the Boltzmann equation for a metal (r2SCAN, scaled by Ziman's formula, with PBEsol's spin-orbit correction) gives Pt₃Ag₅ in R-3m a phonon-limited resistivity at 77 K by Ziman's formula in r2SCAN, with any correction for spin-orbit coupling of 1.58 μΩ cm.

the Boltzmann equation for a metal (r2SCAN, scaled by Ziman's formula, with PBEsol's spin-orbit correction) gives Pt₃InGa₂ in P6/mmm (spin-orbit: if heavy) a phonon-limited resistivity at 77 K by Ziman's formula in r2SCAN, with any correction for spin-orbit coupling of 3.40 μΩ cm.